First-principles data

Ga$_3$Mg (Pmm2, orthorhombic); r²SCAN; PDOS(E$_F$) of gallium 4s orbitals per eV per atom of Ga: 0.12; PDOS(E$_F$) of gallium 4p orbitals per eV per atom of Ga: 0.34
ScLiGe (P$\bar{6}$2m, hexagonal); r²SCAN; PDOS(E$_F$) of scandium 3d orbitals per eV per atom of Sc: 0.15; PDOS(E$_F$) of germanium 4s orbitals per eV per atom of Ge: 0.001; PDOS(E$_F$) of germanium 4p orbitals per eV per atom of Ge: 0.065
Pt$_4$PdBa$_2$Ge$_3$ (P$\bar{4}$m2, tetragonal); r²SCAN; PDOS(E$_F$) of barium 5d orbitals per eV per atom of Ba: 0.38; PDOS(E$_F$) of palladium 4d orbitals per eV per atom of Pd: 0.47; PDOS(E$_F$) of platinum 5d orbitals per eV per atom of Pt: 0.37; PDOS(E$_F$) of germanium 4s orbitals per eV per atom of Ge: 0.063; PDOS(E$_F$) of germanium 4p orbitals per eV per atom of Ge: 0.55
Zn$_2$Au$_4$Sr$_3$ (C2/m, monoclinic); r²SCAN; PDOS(E$_F$) of strontium 4d orbitals per eV per atom of Sr: 0.53; PDOS(E$_F$) of gold 5d orbitals per eV per atom of Au: 0.046; PDOS(E$_F$) of zinc 3d orbitals per eV per atom of Zn: 0.005
Rh$_2$Y$_5$Sb (I4/mcm, tetragonal); r²SCAN; PDOS(E$_F$) of yttrium 4d orbitals per eV per atom of Y: 0.95; PDOS(E$_F$) of rhodium 4d orbitals per eV per atom of Rh: 0.41; PDOS(E$_F$) of antimony 5s orbitals per eV per atom of Sb: 0.011; PDOS(E$_F$) of antimony 5p orbitals per eV per atom of Sb: 0.16
SrAg10Al2 (Fmmm); r²SCAN; PDOS(E$_F$) of strontium 4d orbitals per eV per atom of Sr: 0.38; PDOS(E$_F$) of silver 4d orbitals per eV per atom of Ag: 0.040; PDOS(E$_F$) of aluminum 3p orbitals per eV per atom of Al: 0.39
Ir$_2$BaGeP (I4mm, tetragonal); r²SCAN; PDOS(E$_F$) of barium 5d orbitals per eV per atom of Ba: 0.50; PDOS(E$_F$) of iridium 5d orbitals per eV per atom of Ir: 0.27; PDOS(E$_F$) of germanium 4s orbitals per eV per atom of Ge: 0.027; PDOS(E$_F$) of germanium 4p orbitals per eV per atom of Ge: 0.29; PDOS(E$_F$) of phosphorus 3p orbitals per eV per atom of P: 0.20
PdNb$_2$Se$_2$S$_4$ (C2/m, monoclinic); r2SCAN+rVV10; PDOS(E$_F$) of palladium 4d orbitals per eV per atom of Pd: 0.067; PDOS(E$_F$) of niobium 4d orbitals per eV per atom of Nb: 0.42; PDOS(E$_F$) of selenium 4p orbitals per eV per atom of Se: 0.085; PDOS(E$_F$) of sulfur 3p orbitals per eV per atom of S: 0.058
InZr$_3$N (P$\bar{1}$, triclinic); r²SCAN; PDOS(E$_F$) of zirconium 4d orbitals per eV per atom of Zr: 0.65; PDOS(E$_F$) of indium 5s orbitals per eV per atom of In: 0.015; PDOS(E$_F$) of indium 5p orbitals per eV per atom of In: 0.13; PDOS(E$_F$) of nitrogen 2p orbitals per eV per atom of N: 0.061
CdTb$_2$Ge$_2$ (P4/mbm, tetragonal); r²SCAN; PDOS(E$_F$) of terbium 5d orbitals per eV per atom of Tb: 0.51; PDOS(E$_F$) of cadmium 4d orbitals per eV per atom of Cd: 0.012; PDOS(E$_F$) of germanium 4s orbitals per eV per atom of Ge: 0.003; PDOS(E$_F$) of germanium 4p orbitals per eV per atom of Ge: 0.15
Mg$_8$CaBa$_3$ (R3m, rhombohedral); r²SCAN; PDOS(E$_F$) of barium 5d orbitals per eV per atom of Ba: 1.69; PDOS(E$_F$) of calcium 3d orbitals per eV per atom of Ca: 1.00
Zn$_3$Ag$_2$Ba (C2/m, monoclinic); r²SCAN; PDOS(E$_F$) of barium 5d orbitals per eV per atom of Ba: 0.75; PDOS(E$_F$) of silver 4d orbitals per eV per atom of Ag: 0.036; PDOS(E$_F$) of zinc 3d orbitals per eV per atom of Zn: 0.005
Ag5Zn2Ga4 (C2/m); r²SCAN; PDOS(E$_F$) of silver 4d orbitals per eV per atom of Ag: 0.050; PDOS(E$_F$) of zinc 3d orbitals per eV per atom of Zn: 0.007; PDOS(E$_F$) of gallium 4s orbitals per eV per atom of Ga: 0.074; PDOS(E$_F$) of gallium 4p orbitals per eV per atom of Ga: 0.35
CuPt$_5$Sc$_4$ (P4/mmm, tetragonal); r²SCAN; PDOS(E$_F$) of scandium 3d orbitals per eV per atom of Sc: 0.37; PDOS(E$_F$) of platinum 5d orbitals per eV per atom of Pt: 0.15; PDOS(E$_F$) of copper 3d orbitals per eV per atom of Cu: 0.037
Sn$_2$NiSc$_2$ (C2/m, monoclinic); r²SCAN; PDOS(E$_F$) of scandium 3d orbitals per eV per atom of Sc: 1.20; PDOS(E$_F$) of nickel 3d orbitals per eV per atom of Ni: 0.54; PDOS(E$_F$) of tin 5s orbitals per eV per atom of Sn: 0.025; PDOS(E$_F$) of tin 5p orbitals per eV per atom of Sn: 0.28
NbRhB3 (Cmcm); r²SCAN; PDOS(E$_F$) of niobium 4d orbitals per eV per atom of Nb: 0.50; PDOS(E$_F$) of rhodium 4d orbitals per eV per atom of Rh: 0.38; PDOS(E$_F$) of boron 2p orbitals per eV per atom of B: 0.077
Ni$_{13}$V$_2$ (P$\bar{1}$, triclinic); r²SCAN; PDOS(E$_F$) of vanadium 3d orbitals per eV per atom of V: 0.84; PDOS(E$_F$) of nickel 3d orbitals per eV per atom of Ni: 0.93
Mg2Ag9Sn (P4/mmm); r²SCAN; PDOS(E$_F$) of silver 4d orbitals per eV per atom of Ag: 0.035; PDOS(E$_F$) of tin 5s orbitals per eV per atom of Sn: 0.072; PDOS(E$_F$) of tin 5p orbitals per eV per atom of Sn: 0.62
AuMg$_{11}$Y (C2/m, monoclinic); r²SCAN; PDOS(E$_F$) of yttrium 4d orbitals per eV per atom of Y: 1.37; PDOS(E$_F$) of gold 5d orbitals per eV per atom of Au: 0.041
FeRh15Ir4 (P4/mmm); r²SCAN; PDOS(E$_F$) of iron 3d orbitals per eV per atom of Fe: 0.52; PDOS(E$_F$) of rhodium 4d orbitals per eV per atom of Rh: 0.99; PDOS(E$_F$) of iridium 5d orbitals per eV per atom of Ir: 1.12
GaZn$_2$RhSr (P4/mmm, tetragonal); r²SCAN; PDOS(E$_F$) of strontium 4d orbitals per eV per atom of Sr: 0.63; PDOS(E$_F$) of rhodium 4d orbitals per eV per atom of Rh: 0.44; PDOS(E$_F$) of zinc 3d orbitals per eV per atom of Zn: 0.004; PDOS(E$_F$) of gallium 4s orbitals per eV per atom of Ga: 0.013; PDOS(E$_F$) of gallium 4p orbitals per eV per atom of Ga: 0.36
Ti2VMo (Fm-3m); r²SCAN; PDOS(E$_F$) of titanium 3d orbitals per eV per atom of Ti: 0.83; PDOS(E$_F$) of vanadium 3d orbitals per eV per atom of V: 0.68; PDOS(E$_F$) of molybdenum 4d orbitals per eV per atom of Mo: 0.78
Hf3ZrGe2 (Fmm2); r²SCAN; PDOS(E$_F$) of hafnium 5d orbitals per eV per atom of Hf: 0.52; PDOS(E$_F$) of zirconium 4d orbitals per eV per atom of Zr: 0.51; PDOS(E$_F$) of germanium 4s orbitals per eV per atom of Ge: 0.011; PDOS(E$_F$) of germanium 4p orbitals per eV per atom of Ge: 0.091
Rh$_5$Mo$_3$ (Amm2, orthorhombic); r²SCAN; PDOS(E$_F$) of molybdenum 4d orbitals per eV per atom of Mo: 0.87; PDOS(E$_F$) of rhodium 4d orbitals per eV per atom of Rh: 0.68
Ca5Ag4 (C2/m); r²SCAN; PDOS(E$_F$) of calcium 3d orbitals per eV per atom of Ca: 0.55; PDOS(E$_F$) of silver 4d orbitals per eV per atom of Ag: 0.026
SnAu$_2$Y$_5$ (I4/mcm, tetragonal); r²SCAN; PDOS(E$_F$) of yttrium 4d orbitals per eV per atom of Y: 1.15; PDOS(E$_F$) of gold 5d orbitals per eV per atom of Au: 0.087; PDOS(E$_F$) of tin 5s orbitals per eV per atom of Sn: 0.036; PDOS(E$_F$) of tin 5p orbitals per eV per atom of Sn: 0.31
Al$_4$GaAu$_3$Ca$_2$ (P$\bar{4}$m2, tetragonal); r²SCAN; PDOS(E$_F$) of calcium 3d orbitals per eV per atom of Ca: 0.43; PDOS(E$_F$) of gold 5d orbitals per eV per atom of Au: 0.094; PDOS(E$_F$) of gallium 4s orbitals per eV per atom of Ga: 0.053; PDOS(E$_F$) of gallium 4p orbitals per eV per atom of Ga: 0.29; PDOS(E$_F$) of aluminum 3p orbitals per eV per atom of Al: 0.47
Sc$_2$YAs (Cmcm, orthorhombic); r²SCAN; PDOS(E$_F$) of yttrium 4d orbitals per eV per atom of Y: 0.64; PDOS(E$_F$) of scandium 3d orbitals per eV per atom of Sc: 1.02; PDOS(E$_F$) of arsenic 4s orbitals per eV per atom of As: 0.008; PDOS(E$_F$) of arsenic 4p orbitals per eV per atom of As: 0.076
BaIrPd2Ga4 (R-3m); r²SCAN; PDOS(E$_F$) of barium 5d orbitals per eV per atom of Ba: 0.46; PDOS(E$_F$) of iridium 5d orbitals per eV per atom of Ir: 0.60; PDOS(E$_F$) of palladium 4d orbitals per eV per atom of Pd: 0.28; PDOS(E$_F$) of gallium 4s orbitals per eV per atom of Ga: 0.082; PDOS(E$_F$) of gallium 4p orbitals per eV per atom of Ga: 0.34
GaRhNb$_2$ (Pmmm, orthorhombic); r²SCAN; PDOS(E$_F$) of niobium 4d orbitals per eV per atom of Nb: 0.73; PDOS(E$_F$) of rhodium 4d orbitals per eV per atom of Rh: 0.36; PDOS(E$_F$) of gallium 4s orbitals per eV per atom of Ga: 0.052; PDOS(E$_F$) of gallium 4p orbitals per eV per atom of Ga: 0.18
MnCoSe$_4$ (P2/m, monoclinic); r2SCAN+rVV10; PDOS(E$_F$) of cobalt 3d orbitals per eV per atom of Co: 0.60; PDOS(E$_F$) of manganese 3d orbitals per eV per atom of Mn: 0.14; PDOS(E$_F$) of selenium 4p orbitals per eV per atom of Se: 0.43
AgCuMg$_6$ (I4/mmm, tetragonal); r²SCAN; PDOS(E$_F$) of copper 3d orbitals per eV per atom of Cu: 0.046; PDOS(E$_F$) of silver 4d orbitals per eV per atom of Ag: 0.023